DFT results

With r²SCANh, we obtain for KCuS (Pnma) a volume of the unit cell (12 atoms) of 353.4 Å³ and a volume per atom of 29.45 Å³.